Simulation summary

compound; space group; case; theory; peak relaxation-time-normalized power factor at room temperature [×10¹⁰ W/(m K² s)]; peak relaxation-time-normalized power factor at 600 K [×10¹⁰ W/(m K² s)]; peak relaxation-time-normalized power factor at 900 K [×10¹⁰ W/(m K² s)]
diindium pentatelluride (In2Te5); #87; p-type transport; HSE06+SOC; 27; 52; 63